r²SCAN+rVV10 predicts that C9H8N2O7S (P-1) has a field gradient Vzz (S) of 0.58 ×10²¹ V/m², a field gradient's asymmetry (S) of 0.40, a quadrupole coupling size (S) of 0.968 MHz and a highest NQR line (S) of 0.497 MHz.